DFT results

Calculations on U4BeSi3 (uranium beryllium silicide) (Cmc21) with r2SCAN meta-GGA yield a conventional cell volume of 580.2 Å³ and a number of formula units Z of 4.
Calculations on Au2Sn2O3 (P4/nmm) with r2SCAN+rVV10 yield a volume of the unit cell (Z = 2) of 195.9 Å³.
Calculations on Ir4Ni intermetallic (I4/m) with r2SCAN meta-GGA yield a conventional cell volume of 135.5 Å³ and a number of formula units Z of 2.
Calculations on Fe3Ni4Zn intermetallic (P4/mmm) with r2SCAN meta-GGA yield a cell volume V of 90.96 Å³ and a number of atoms in the cell of 8.
Calculations on SrIrSn intermetallic (P4/nmm) with DFT (PBE) yield a cell volume (6 atoms) of 156.2 Å³.
Calculations on WNi2Cu (P4/mmm) with SevenNet-l3i5 (machine-learned potential) yield a unit cell volume of 49.44 Å³ and a number of atoms in the cell of 4.
With vdW-DF-cx, we obtain for CdNbCu4 intermetallic (F-43m) a unit cell volume of 328.2 Å³, a number of formula units Z of 4 and a volume per atom of 13.67 Å³.
Calculations on In2AlP2Sb (Imm2) with DFT (PBE) yield a cell volume (Z = 2) of 329.5 Å³.
Calculations on FePd (R-3m) with DFT (PBEsol) yield a cell volume (hexagonal axes, 6 atoms) of 79.51 Å³ and a volume per atom of 13.25 Å³.
With r2SCAN+D3, we obtain for (S2OF2)(CF4) (P1) a unit cell volume of 155.3 Å³, a number of formula units Z of 1 and a volume per atom of 15.53 Å³.
With DFT-LDA, we obtain for KLaCu2As2 (potassium lanthanum copper arsenide) (P-3m1) a volume of the unit cell of 130.0 Å³, a number of atoms in the cell of 6 and a volume per atom of 21.66 Å³.
With MS-PBEl, we obtain for SrPd5 intermetallic (F-43m) a volume of the unit cell (Z = 4) of 430.7 Å³.
With PET-OMat-S (machine-learned potential), we obtain for Li6S2HCl (C2) a volume of the conventional unit cell of 342.6 Å³ and a number of formula units Z of 2.
Calculations on CaEu2Cu2O6 (C2/c) with r2SCAN meta-GGA yield a cell volume V of 553.1 Å³, a number of formula units Z of 4 and a volume per atom of 12.57 Å³.
With r2SCAN+U, we obtain for Pb2MnF6 (I4/mmm) a cell volume (18 atoms) of 258.8 Å³.
With r2SCAN meta-GGA, we obtain for Li5NCl2 (R-3m) a volume of the unit cell (hexagonal axes) of 321.6 Å³ and a number of atoms in the cell of 24.
With r2SCAN+rVV10, we obtain for Ag3I2Br (Immm) a unit cell volume (12 atoms) of 317.6 Å³.
With PET-MAD-S 1.6 (machine-learned potential), we obtain for Pb2CdS2Se (P3m1) a unit cell volume (6 atoms) of 152.0 Å³ and a volume per atom of 25.33 Å³.
Calculations on B2Al3P3Sb2 (R3m) with PET-OMAD-S (machine-learned potential) yield a volume of the conventional unit cell (hexagonal axes) of 582.3 Å³ and a number of formula units Z of 3.
With r2SCAN meta-GGA, we obtain for InGa3PAs3 (P3m1) a unit cell volume (8 atoms) of 188.0 Å³ and a volume per atom of 23.50 Å³.
Calculations on K2CdGeSe4 (I-4) with r2SCAN meta-GGA yield a cell volume V (16 atoms) of 492.0 Å³ and a volume per atom of 30.75 Å³.
Calculations on SnBi2S2Te2 (I-4m2) with AM05 yield a volume of the conventional unit cell of 410.2 Å³, a number of atoms in the cell of 14 and a volume per atom of 29.30 Å³.
Calculations on Sr2CoMoO6 (Fm-3m) with PET-OMat-S (machine-learned potential) yield a conventional cell volume (Z = 4) of 507.4 Å³.
With r2SCAN meta-GGA, we obtain for HoWO4Cl (C2/m) a volume of the unit cell (Z = 4) of 481.3 Å³.